Calculated properties

Calculations on SiCoGe in Pnma, no. 62 with DFT (PBEsol) yield a unit cell volume (Z = 4) of 166.0 Å³.
With DFT (PBEsol), we obtain for intermetallic YSc2Rh3 in P4/mmm, no. 123 a conventional cell volume of 103.3 Å³ and a number of formula units Z of 1.
Calculations on La3Te2S in P-3m1, no. 164 with DFT (r2SCAN) yield a unit cell volume (6 atoms) of 186.8 Å³.
Calculations on MgBC in P-6m2, no. 187 with PET-OMAD-S (machine-learned potential) yield a unit cell volume (3 atoms) of 25.65 Å³.